DFT results

Formula & Space group & Method & Result \\
\hline
CrZrO4 & I41/amd & r2SCAN+U & conventional cell volume 236.4 Å³; number of atoms in the cell 24 \\
Sr2GaSbO6 & Fm-3m & DFT-PBEsol & conventional cell volume (Z = 4) 489.6 Å³; volume per atom 12.24 Å³ \\